ordered Hf0.5Ti0.5Se2 in P2/m by r2SCAN+rVV10 => unit cell volume 142.0 Å³, number of atoms in the cell 6